Calculations on NaNCO (R3m) (+1.5% (0001) biaxial strain) with r²SCAN yield an out-of-plane strain normal to (0001) of -0.700 %.
Calculations on YNiBC (P4/nmm) with r²SCAN yield a net transport spin polarization along the majority-spin direction of 0.0 %, a smallest principal plasma frequency of 3.26 eV, a largest plasma energy ħω_p along any direction of 3.43 eV, a ρ × λ of 26.4 10⁻¹⁶ Ω m², a ρ_0λ along the optimal transport axis of 26.4 10⁻¹⁶ Ω m² and a highest ρλ among the transport axes of 26.4 10⁻¹⁶ Ω m².